formula & symmetry & case & functional & isomeric shift of Eu referred to EuF3 [mm/s] & Eu quadrupole coupling constant [mm/s] & Vzz(Eu) [×10²¹ V/m²] & Eu-site field-gradient asymmetry parameter \\
\hline
EuAg2SnS4 & I222 & 151Eu Mössbauer spectrum & r2SCAN meta-GGA & -14.3 & -6.90 & -5.49 & 0.09 \\